Simulation summary

1. monoclinic SiMnSe4 (space group C2/m, no. 12), +1% biaxial strain in (100), no Poisson relaxation: rVV10 mean distance to the nearest neighbour 2.509 Å, shortest distance from Se to its first shell of neighbours 2.508 Å, longest distance from Se to its first shell of neighbours 2.522 Å
2. monoclinic SrMnTi(PO4)3 (space group Cc, no. 9): r2SCAN+U other spins edge below the valence band top 0.87 eV, other spins edge above the conduction band bottom 0.98 eV
3. B2 thallium bromide: r2SCAN+rVV10 computed least direct gap with spin-orbit coupling 1.96 eV; vs experimental value: smallest direct gap 3.02 eV
4. orthorhombic EuY2TaO7 (space group Cmcm, no. 63): r²SCAN energy above hull 0.0 meV/atom, cohesive energy 7.06 eV/atom, density 7.03 g/cm³, formation energy with spin-orbit coupling -3.584 eV/atom
5. orthorhombic BaTa2Se3S (space group Pbcm, no. 57), temperature: 300: Boltzmann equation in PET-MAD, on a structure that the potential relaxed and DFT didn't mean lattice thermal conductivity at 300 K by the Boltzmann equation in a learned potential 3.66 W/(m K), lattice thermal conductivity in its best direction at 300 K by the Boltzmann equation in a learned potential 5.11 W/(m K), lattice thermal conductivity in its worst direction at 300 K by the Boltzmann equation in a learned potential 2.15 W/(m K), ratio of the best direction's lattice thermal conductivity to the worst's at 300 K by the Boltzmann equation in a learned potential 2.37, mean lattice thermal conductivity with one isotope of each element at 300 K by the Boltzmann equation in a learned potential 3.72 W/(m K), mean width of the phonons, as a share of their frequency, at 300 K by the Boltzmann equation in a learned potential 0.84 %
6. monoclinic KCaVBr6 (space group C2/c, no. 15): r2SCAN+U+rVV10 magnetisation 0.079 T
7. hexagonal La2YTe3 (space group P-62m, no. 189): r²SCAN largest atomic moment 0.35 μB, magnetisation 0.16 T, size of the spin polarisation at Fermi level 5 %, lead of parallel spins over the best other order 17.2 meV per magnetic atom
8. rhombohedral Sc4Co2Cu (space group R-3m, no. 166): r²SCAN formation energy -0.2 eV/atom
9. orthorhombic MoPAs (space group Cmc21, no. 36): PBEsol formation energy -0.5 eV/atom
10. cubic indium oxide, Ga–C complex (Ga_In–C_O): HSE06 binding energy (positive if they attract) (Fermi level at the conduction band's bottom) 1.16 eV, binding energy (positive if they attract) (between neutral defects) 1.16 eV
11. tetragonal CuMnTaO6 (space group P42nm, no. 102): r2SCAN+U electron mass (in the ab plane) 10 m_e, electron mass (along c) 12 m_e
12. tetragonal Sc2SnTe (space group I41/amd, no. 141): r2SCAN+rVV10 resistivity times mean free path along worst axis 54.9 ×10⁻¹⁶ Ω m²
13. (110) tetragonal CrPt5 surface (space group P4/mmm, no. 123), film 7.7 angstroms in thickness: PBEsol+DMFT largest lasting moment of a d shell in the paramagnet 4.438 μB, largest instantaneous moment of a d shell 4.511 μB
14. monoclinic InSb3Se3Te3 (space group Pm, no. 6): LDA (remark: doubtful: it includes the strain energy of another functional's geometry) formation energy -0.2 eV/atom
15. tetragonal Pt4Cu5 (space group I4/mmm, no. 139): r²SCAN shear modulus 64.3 GPa, Young's modulus 175 GPa, Poisson ratio 0.36, density 15.3 g/cm³, hydrostatic bulk modulus 210 GPa, universal anisotropy index 1.6
16. monoclinic Li2SnO3 (space group C2/c), (001) surface: r²SCAN surface energy 0.9 J/m2
17. tetragonal NdSF (space group P4/nmm, no. 129), P on the S site: r2SCAN with HSE06 band edges zero phonon line (hole capture at charge -1) 1.37 eV, relaxation energy (hole capture at charge -1) 0.56 eV, mean phonon energy (hole capture at charge -1) 28 meV, lower bound on the Huang Rhys factor (hole capture at charge -1) 19.5, classical barrier to nonradiative capture (hole capture at charge -1) 0.29 eV, emission peak if radiative (hole capture at charge -1) 0.81 eV
18. beta-K2SO4-type barium orthosilicate, O vacancy, 4c site at fractional coordinates (0.49, 0.25, 0.58), growth optimized for forming this defect: r2SCAN with HSE06 band edges (remark: further charges may be stable; From another starting structure this defect rearranged the whole cell, so a lower form exists, its energies are upper limits, and its levels may be wrong) formation energy with Fermi level in mid gap 0.69 eV
19. rhombohedral Na2SrMnCl6 (space group R3, no. 146): r2SCAN+U+rVV10 shifted to the HSE06 gap onset of direct absorption at 1 per μm 6.54 eV, computed onset above band gap 0.84 eV, onset of direct absorption at 10 per μm 6.67 eV, direct absorption at 589 nm 0.00 per μm, efficiency of an ideal solar cell 0.5 μm thick by direct absorption 0.0 %
20. orthorhombic TiMoN2 (space group Pmmn, no. 59): time-dependent LDA main peak of electron energy loss by TDDFT 26.9 eV
21. Y5PAs4 (space group Immm), +1.6% biaxial strain in the (001) plane: PBEsol volume 24 Å³/atom
22. rhombohedral Ni2PtAg3Bi6 (space group R-3, no. 148), +1% biaxial strain parallel to (0001): PET-OMAD-S (machine-learned potential) lowest optical phonon at the zone centre (negative if imaginary) 50.73 cm⁻¹
23. rhombohedral Sr2Ni5Cu12 (space group R-3m, no. 166): r²SCAN shear modulus 55 GPa, Young's modulus 142 GPa
24. Ca2Cu (space group Pnma): r2SCAN+rVV10 layer spacing in the crystal 7.23 Å, shortest contact between layers 3.91 Å